Simulation summary

* MgAl<sub>2</sub>Se<sub>4</sub> (R-3m): r²SCAN+rVV10 compression modulus 37 GPa
* BaLu2O4 (Fd-3m), at 300 K: DFT (r2SCAN) wavenumber below which vibrational modes carry 50% of the heat current 42 1/cm, wavenumber below which vibrational modes carry 90% of the heat current 116 1/cm